Calculated properties

- C1 Ge1 Sc2 (space group No. 160): MACE-MPA-0 (machine-learned potential) cell volume V (hexagonal axes, Z = 3) 199.7 Å³
- Ba3Sc4O9 (barium scandium oxide) (space group No. 148): DFT-r2SCAN cell volume V (hexagonal axes, Z = 3) 691.2 Å³
- RbSb2O3Br (space group Fmm2): r2SCAN+rVV10 cell volume V 671.4 Å³, number of formula units Z 4
- CaI2 (space group Pnma): HSEsol+SOC cell volume V (12 atoms) 489.2 Å³
- clausthalite (PbSe): DFT-PBEsol cell volume V (Z = 4) 226.3 Å³
- Ba2SrIn2P4 (space group C2/m): MACE-MPA-0+D3(BJ) (machine-learned potential) cell volume V 497.1 Å³, number of formula units Z 2, volume per atom 27.61 Å³
- BaSm2Te4 (space group Pnma): r2SCAN+rVV10 cell volume V (28 atoms) 1023 Å³, volume per atom 36.53 Å³
- Cd3Be3Se4Te2 (space group P3m1): DFT-r2SCAN cell volume V 296.2 Å³, number of formula units Z 1, volume per atom 24.68 Å³